Simulation summary

Within DFT-HSE06, rock-salt SnSe in Fm-3m is found to have a unit-cell volume (Z = 4) of 217.1 Å³.